Simulation summary

| formula | space group | case | theory | result |
|---|---|---|---|---|
| monoclinic SrAgO2 | C2/m, No. 12 | at 300 K | r2SCAN | κph 5.5 W/mK; isotopically pure lattice thermal conductivity 5.6 W/mK; lattice thermal conductivity at a crystallite size of 100 nm 4.0 W/mK; lattice thermal diffusivity 2.4 mm²/s; isochoric volumetric heat capacity 2.32 MJ/(m³ K); heat-capacity-weighted anharmonic linewidth (% of frequency) 1.9 |
| Cu2BeSnTe4 | I-4 | - | r²SCAN+rVV10 | specific isochoric heat capacity cv at T = 298 K 0.244 J/(g K) |